First-principles data

CrAgGe₂ (Pmm2, orthorhombic) / r²SCAN / total spin moment: 0.01 μB per formula unit